First-principles data

the barium titanium sulfide Ba<sub>3</sub>TiS<sub>5</sub> (I4/mcm, tetragonal) was studied in DFT (r2SCAN), where its net moment equals 0.00 μB/formula unit.
the magnesium copper oxide Mg<sub>2</sub>Cu<sub>3</sub>O<sub>5</sub> (I-4m2, tetragonal) was studied in SCAN (remark: another spin order may be lower), where its net moment equals 2.99 μB/formula unit.
Within r2SCAN+rVV10, SbTe3 (C2) is found to have a net moment of 0.00 μB/formula unit.
Co3PtAl4 (P4/mmm) was studied in DFT (r2SCAN) (remark: the magnetic order is undecided), where its net moment equals 0.33 μB/formula unit.
the magnesium ruthenium germanide Mg<sub>2</sub>Ru<sub>2</sub>Ge (I4/mmm, tetragonal) was studied in DFT (r2SCAN) (remark: the magnetic order is undecided), where its net moment equals 0.66 μB/formula unit.
Within DFT (PBE), Zr<sub>6</sub>Fe<sub>7</sub>Ga<sub>16</sub> intermetallic (I4/mmm, tetragonal) (remark: another spin order may be lower) is found to have a net moment of 1.5 μB/formula unit.
Within DFT (r2SCAN), Gd<sub>3</sub>Ni<sub>2</sub>Ga<sub>9</sub> intermetallic (Immm, orthorhombic) (remark: the magnetic order is undecided) is found to have a net moment of 0.00 μB/formula unit.
Within r2SCAN+rVV10, NiCr2Se4 (C2/m) is found to have a net moment of 0.00 μB/formula unit.